Calculated properties

Task: estimate the r²SCAN+rVV10 result for SrPtBi in P-6m2, #187.
Answer: unscreened Drude ħω_p 4.38 eV, lowest unscreened intraband plasma energy over electric-field directions 4.14 eV, lowest plasmon excitation energy 11.19 eV, solar absorptivity of the opaque material 51 %, visible light transmittance of a 10 nm film 43 % and spectral extent of optical hyperbolicity 0.00 eV

Q: What does r2SCAN give for ordered LaZn2Sn0.5Ge1.5 in P-4m2, #115?
A: The unscreened Drude ħω_p is 4.59 eV, the lowest unscreened intraband plasma energy over electric-field directions is 1.76 eV, the lowest plasmon excitation energy is 13.69 eV, the quasi-static Q_LSPR (−ε1/ε2) at 633 nm is 0.07, the solar absorptivity of the opaque material is 37 % and the visible light transmittance of a 10 nm film is 17 %.

Task: estimate the r2SCAN result for NbFe5 in F-43m, #216.
Answer: unscreened Drude ħω_p 3.70 eV, lowest plasmon excitation energy 9.69 eV, quasi-static Q_LSPR (−ε1/ε2) at 633 nm 0.06, solar absorptivity of the opaque material 40 %, visible light transmittance of a 10 nm film 18 % and ⟨ε2^inter⟩ (800–2500 nm) 42

Task: estimate the r2SCAN result for SrMgAu2Zn2 in P-3m1, #164.
Answer: unscreened Drude ħω_p 6.05 eV, lowest unscreened intraband plasma energy over electric-field directions 3.91 eV, lowest plasmon excitation energy 8.24 eV, quasi-static Q_LSPR (−ε1/ε2) at 633 nm 0.67, solar absorptivity of the opaque material 33 % and visible light transmittance of a 10 nm film 38 %

Q: What does r2SCAN give for Zr2AlSi in Amm2?
A: The unscreened Drude ħω_p is 3.78 eV, the lowest unscreened intraband plasma energy over electric-field directions is 3.17 eV, the lowest plasmon excitation energy is 16.86 eV, the solar absorptivity of the opaque material is 50 %, the visible light transmittance of a 10 nm film is 26 % and the spectral extent of optical hyperbolicity is 0.00 eV.

Q: What does r2SCAN give for BaMgAu2Al in I-4m2?
A: The unscreened Drude ħω_p is 4.67 eV, the lowest unscreened intraband plasma energy over electric-field directions is 3.31 eV, the lowest plasmon excitation energy is 4.21 eV, the extent of the optically clear region above the plasmon energy is 0.00 eV, the quasi-static Q_LSPR (−ε1/ε2) at 633 nm is 0.88 and the solar absorptivity of the opaque material is 32 %.

Q: What does r²SCAN+rVV10 give for LaSe2S in Cmcm?
A: The unscreened Drude ħω_p is 6.68 eV, the lowest unscreened intraband plasma energy over electric-field directions is 0.25 eV, the lowest plasmon excitation energy is 8.61 eV, the quasi-static Q_LSPR (−ε1/ε2) at 633 nm is 3.3 and the solar absorptivity of the opaque material is 36 %.

Q: What does r2SCAN give for Ti2PdSn in I4/mmm, #139?
A: The unscreened Drude ħω_p is 4.53 eV, the lowest unscreened intraband plasma energy over electric-field directions is 2.86 eV, the lowest plasmon excitation energy is 15.29 eV, the solar absorptivity of the opaque material is 45 %, the visible light transmittance of a 10 nm film is 28 % and the spectral extent of optical hyperbolicity is 0.00 eV.

Q: What does r2SCAN give for Mg4Pd3Ag in R-3m, #166?
A: The unscreened Drude ħω_p is 7.75 eV, the lowest unscreened intraband plasma energy over electric-field directions is 7.58 eV, the lowest plasmon excitation energy is 14.15 eV, the quasi-static Q_LSPR (−ε1/ε2) at 633 nm is 2.8, the solar absorptivity of the opaque material is 19 % and the visible light transmittance of a 10 nm film is 53 %.

Q: What does r2SCAN give for Sc4RhCu2Zn in R-3m?
A: The unscreened Drude ħω_p is 4.46 eV, the lowest unscreened intraband plasma energy over electric-field directions is 4.21 eV, the lowest plasmon excitation energy is 13.11 eV, the quasi-static Q_LSPR (−ε1/ε2) at 633 nm is 0.17, the solar absorptivity of the opaque material is 42 % and the visible light transmittance of a 10 nm film is 42 %.

Q: What does r2SCAN give for NiInSn3 in C2/m, #12?
A: The unscreened Drude ħω_p is 4.08 eV, the lowest unscreened intraband plasma energy over electric-field directions is 3.72 eV, the lowest plasmon excitation energy is 13.41 eV, the quasi-static Q_LSPR (−ε1/ε2) at 633 nm is 0.56, the solar absorptivity of the opaque material is 26 % and the visible light transmittance of a 10 nm film is 11 %.

Q: What does r²SCAN+rVV10 give for Sn4SbTe2S in P2/m?
A: The unscreened Drude ħω_p is 4.50 eV, the lowest unscreened intraband plasma energy over electric-field directions is 4.32 eV, the lowest plasmon excitation energy is 15.15 eV, the quasi-static Q_LSPR (−ε1/ε2) at 633 nm is 0.28, the solar absorptivity of the opaque material is 33 % and the visible light transmittance of a 10 nm film is 11 %.

Task: estimate the r2SCAN result for CaFe2Si2 in I4/mmm, #139.
Answer: unscreened Drude ħω_p 2.12 eV, lowest plasmon excitation energy 16.81 eV, solar absorptivity of the opaque material 48 %, visible light transmittance of a 10 nm film 27 % and ⟨ε2^inter⟩ (800–2500 nm) 30

Task: estimate the r2SCAN result for RuPd2Pt2 in R-3m, #166.
Answer: unscreened Drude ħω_p 6.24 eV, lowest unscreened intraband plasma energy over electric-field directions 5.08 eV, quasi-static Q_LSPR (−ε1/ε2) at 633 nm 1.1, solar absorptivity of the opaque material 20 %, visible light transmittance of a 10 nm film 15 % and spectral extent of optical hyperbolicity 0.00 eV

Task: estimate the r2SCAN result for In8Ga2Sn in C2/m, #12.
Answer: unscreened Drude ħω_p 7.51 eV, lowest unscreened intraband plasma energy over electric-field directions 7.23 eV, lowest plasmon excitation energy 11.59 eV, quasi-static Q_LSPR (−ε1/ε2) at 633 nm 2.2, solar absorptivity of the opaque material 11 % and visible light transmittance of a 10 nm film 13 %

Task: estimate the r2SCAN result for ScFeOs in Imma, #74.
Answer: unscreened Drude ħω_p 4.15 eV, lowest unscreened intraband plasma energy over electric-field directions 3.51 eV, lowest plasmon excitation energy 18.45 eV, quasi-static Q_LSPR (−ε1/ε2) at 633 nm 0.11, solar absorptivity of the opaque material 40 % and visible light transmittance of a 10 nm film 19 %